Simulation summary

Task: estimate the HSE06 result for Co5NiCu4 in #156 (remark: doubtful).
Answer: unit cell volume (10 atoms) 117.0 Å³